DFT results

With r2SCAN, harmonic, we obtain for SnHf2P in P63/mmc, no. 194 a ratio of the frequencies just above and just below the lowest phonon gap in r2SCAN (1 for a gapless spectrum) of 1.14, an E_ZPE (r2SCAN) of 32.7 meV atom⁻¹ and a S_vib(298 K, r2SCAN) of 141.6 J/(mol K).
Calculations on Be8Ni4Co in R-3m, no. 166 with r2SCAN, harmonic yield a ratio of the frequencies just above and just below the lowest phonon gap in r2SCAN (1 for a gapless spectrum) of 1.02, an E_ZPE (r2SCAN) of 71.4 meV atom⁻¹, a S_vib(298 K, r2SCAN) of 207 J/(mol K) and a harmonic vibrational heat capacity per unit volume at 298 K calculated with r2SCAN of 3.62 MJ/(m³·K).
Calculations on IrNaP in P4/nmm, no. 129 with r2SCAN, harmonic yield a ratio of the frequencies just above and just below the lowest phonon gap in r2SCAN (1 for a gapless spectrum) of 1.31, an E_ZPE (r2SCAN) of 35.7 meV atom⁻¹ and a S_vib(298 K, r2SCAN) of 94.5 J/(mol K).
With r2SCAN, harmonic, we obtain for ZnRh4Si2 in P4/mmm, no. 123 a ratio of the frequencies just above and just below the lowest phonon gap in r2SCAN (1 for a gapless spectrum) of 1, an E_ZPE (r2SCAN) of 40.6 meV atom⁻¹ and a S_vib(298 K, r2SCAN) of 189.0 J/(mol K).
Calculations on Zr2CaO2N2 in R-3m, no. 166 with r2SCAN, harmonic yield a ratio of the frequencies just above and just below the lowest phonon gap in r2SCAN (1 for a gapless spectrum) of 1, an E_ZPE (r2SCAN) of 65.8 meV atom⁻¹ and a S_vib(298 K, r2SCAN) of 132.3 J/(mol K).
With r2SCAN, harmonic, we obtain for Hf2Ba3O7 in I4/mmm, no. 139 a ratio of the frequencies just above and just below the lowest phonon gap in r2SCAN (1 for a gapless spectrum) of 1.03, an E_ZPE (r2SCAN) of 49.1 meV atom⁻¹ and a S_vib(298 K, r2SCAN) of 324 J/(mol K).
With r2SCAN, harmonic, we obtain for Nd6C3F2 in C2/m, no. 12 (element: F) a ratio of the frequencies just above and just below the lowest phonon gap in r2SCAN (1 for a gapless spectrum) of 1.66, an E_ZPE (r2SCAN) of 36.9 meV atom⁻¹, a S_vib(298 K, r2SCAN) of 351 J/(mol K), a mean vibration frequency of fluorine atoms with the r²SCAN meta-GGA of 167 1/cm, a F-sublattice mean force constant at the r2SCAN level of 33 N/m and an RMS displacement of F along one axis at 0 K (r2SCAN) of 0.0742 Å.
With r2SCAN, harmonic, we obtain for InVO4 in I41/a a ratio of the frequencies just above and just below the lowest phonon gap in r2SCAN (1 for a gapless spectrum) of 1.3, an E_ZPE (r2SCAN) of 70.8 meV atom⁻¹ and a S_vib(298 K, r2SCAN) of 115.2 J/(mol K).